{"compound": "BaCaTc₂O₈", "space_group": "P-3m1", "method": "r²SCAN", "mean Bader basin volume (Ba) [Å³]": 24.9, "mean Bader basin volume (Ca) [Å³]": 12.3, "mean Bader basin volume (Tc) [Å³]": 12.3, "mean Bader basin volume (O) [Å³]": 18.5}
{"compound": "Fe₄Pd₄Pt₅", "space_group": "I4/m", "method": "GGA-PBEsol", "calculated band gap [eV]": 0.0}
{"compound": "SeO₃", "space_group": "Ama2", "method": "r2SCAN+D3(BJ)", "mean electron mass [electron masses]": 0.60}
{"compound": "Nb3B4", "space_group": "Immm", "system": "-2.4% biaxial strain in the (100) plane", "method": "HSE", "lowest optical phonon at the zone centre (negative if imaginary) [cm⁻¹]": 204.4}